Calculated properties

Pm-3m VIr3(100) on Pm-3m RbAu(100) by r2SCAN+rVV10 => shortest distance across 2.74 Å, interface dipole 1.21 eV
TmMg (100)/BaCu2S2 (100) interface by r2SCAN+rVV10 => shortest distance across 2.56 Å, interface dipole -1.10 eV
TiRu (111)/Bi2Te2Se (0001) interface by r2SCAN+rVV10 => shortest distance across 2.74 Å
P63/mmc Ti(10-11) on P-4m2 InGaP2(100) [zincblende (110)] by r2SCAN+rVV10 => shortest distance across 2.40 Å, interface dipole -0.567 eV